According to r2SCAN, CsFrSe2 (I-4m2) has a magnetic moment of 0.00 μB per formula unit.
At the r²SCAN+U level, Ba2AgMoO6 (P4/mnc) (remark: the magnetic order is undecided) shows a magnetic moment of 0.00 μB per formula unit.
According to r²SCAN+rVV10, VRhCs2S4 (Fddd) has a magnetic moment of 0.00 μB per formula unit.
At the r²SCAN+rVV10 level, Zr2ScN3 (P63/mmc) shows a magnetic moment of 0.00 μB per formula unit.
At the PBEsol level, Ti8C3N4 (R-3m) shows a magnetic moment of 0.00 μB per formula unit.
At the r2SCAN level, lead tellurite (P41) shows a magnetic moment of 0.00 μB per formula unit.
At the r2SCAN level, Sr6C32F7 (R3) shows a magnetic moment of 0.00 μB per formula unit.
According to r2SCAN, CuK4O4 (I-42m) has a magnetic moment of 0.00 μB per formula unit.
At the r²SCAN+rVV10 level, Cs4Au2O (I-42m) shows a magnetic moment of 0.00 μB per formula unit.
According to LDA, CuCrNI (R3m) (remark: not the ground state) has a magnetic moment of 3.15 μB per formula unit.
At the HSEsol level, AlB2-type manganese diboride (P6/mmm) (remark: in its own antiferromagnetic order) shows a magnetic moment of 0.00 μB per formula unit.
At the PBE level, Pb2HfO4 (P21/c) shows a magnetic moment of 0.00 μB per formula unit.